formula; symmetry; case; measured; theory; remark; magnetic moment [Bohr magnetons per atom]
VNiIr6; Fmmm; -; -; r2SCAN meta-GGA; -; 0.0
NpTl3F7; Cm, monoclinic; -; -; r²SCAN+U; -; 0.3
Fe-langasite TaFe3Ba3Si2O14; -; -; -; r²SCAN+U; the magnetic order is undecided; 0.2
Al3Sc4Li; R-3m, rhombohedral; -; -; r2SCAN meta-GGA; -; 0.0
CuNiV2; Pm, monoclinic; -; -; r2SCAN meta-GGA; -; 0.0
LiMgPdSn-type AlCoFeTi; -; -; -; r2SCAN meta-GGA; -; 0.0
CrAgTe2; Cm, monoclinic; -; -; rMGGAC; not the ground state; 0.0
HfFeB4; Pbam; -; -; r2SCAN meta-GGA; -; 0.0
InPd2Mn; Fm-3m, cubic; +2% biaxial strain parallel to (001); -; SCAN+rVV10; -; 1.1
ordered Zr0.5Ti0.5Si; Pmn21, orthorhombic; -; -; r2SCAN meta-GGA; -; 0.0
Fe2B; I4/mcm, tetragonal; -1.2% biaxial strain parallel to (001); unstrained Fe2B (I4/mcm): saturation moment per atom = 1.27 μB (0 K, absolute saturation); TM; -; 1.2
TiGe; P-6m2; -; -; DFT-LDA; -; 0.5
VBaCl6; R-3, rhombohedral; uud state; -; r2SCAN meta-GGA; -; 0.0
C20H22Cl2CuN2O2; P-1, triclinic; -; -; r²SCAN+rVV10; -; 0.0
ZnHg2F8; P-1, triclinic; -; -; r²SCAN+rVV10; -; 0.0
GaIrCrTi; F-43m, cubic; -; -; r2SCAN meta-GGA; -; 0.0